DFT results

K₃NpS₆Y₂ [C2/m] by r2SCAN+rVV10 -> electron effective mass along a direction 3° from [100] 0.55 m₀, b-axis electron effective mass 0.56 m₀, effective electron mass at 3° to the ab-plane normal 0.74 m₀
Mn₃O₂₄P₆Sb₂Ti [P1] by r2SCAN+U -> m*_DOS (electrons) 3.5 m₀, CB effective density of states at 300 K 1.6e+20 per cm³, gap to the next-higher conduction band in the same spin channel 0.85 eV, separation between the spin-up and spin-down conduction band minima 1.93 eV, hole mass 3.1 m₀, DOS effective mass m*_DOS (holes) 4.6 m₀